DFT results

V4CP2 in P-62m; r2SCAN; unit-cell volume: 245.7 Å³; number of atoms in the cell: 21; volume per atom: 11.70 Å³
intermetallic MgTiGa$_2$ in P4/mmm; LDA; volume of the unit cell (Z = 1): 62.40 Å³